MgGa2Te4 [I-42m]
functional: HSE06
high-frequency dielectric constant ε∞: 7.66
index of refraction (n): 2.77
birefringence δ: 0.111
sub-gap reflectivity R: 0.220
electronic part of the polarisability (αel): 36.5 Å³ per formula unit

monoclinic NbCaSi₂O₇ [C2]
functional: r2SCAN and HSE06
high-frequency dielectric constant ε∞: 3.26
lattice contribution to the static dielectric constant: 7.41
index of refraction (n): 1.81
birefringence δ: 0.031
sub-gap reflectivity R: 0.082
electronic part of the polarisability (αel): 13.7 Å³ per formula unit